Calculated properties

- CuC4ONH7Cl (C2/m): r2SCAN+rVV10 absolute value of eQV_zz/h at the copper nucleus 20.5 MHz, highest Cu NQR frequency 10.4 MHz, main component V_zz of the EFG tensor at O -3.36 ×10²¹ V/m², EFG asymmetry parameter η at the O site 0.28, absolute value of eQV_zz/h at the oxygen nucleus 2.08 MHz, highest O NQR frequency 0.614 MHz
- ZnIn6Bi (C2/m, #12): r2SCAN meta-GGA absolute value of eQV_zz/h at the bismuth nucleus 150 MHz, highest Bi NQR frequency 24.4 MHz
- NH4AgCl3 (P-4m2, #115): r2SCAN meta-GGA absolute value of eQV_zz/h at the hydrogen nucleus 0.210 MHz, highest H NQR frequency 0.158 MHz
- CaGaAl (P63mc): r2SCAN meta-GGA absolute value of eQV_zz/h at the gallium nucleus 16.7 MHz, highest Ga NQR frequency 8.37 MHz, main component V_zz of the EFG tensor at Al 1.71 ×10²¹ V/m², EFG asymmetry parameter η at the Al site 0.00, absolute value of eQV_zz/h at the aluminum nucleus 6.04 MHz, highest Al NQR frequency 1.81 MHz